Computed values

## MgMnP₄O₁₂ (space group C2/c)
r²SCAN+U results
magnetic moment: 0.00 μB per formula unit

## VSSe (space group P3m1)
HSE06 results
remark: doubtful
magnetic moment: 1.11 μB per formula unit

## PuGaSn (space group P6/mmm)
AM05 results
remark: another spin order may be lower
net moment: 5.57 μB/formula unit

## ZnNiTcO₄ (space group C222₁)
r²SCAN+U results
remark: the magnetic order is undecided
total magnetic moment per formula unit: 0.00 μB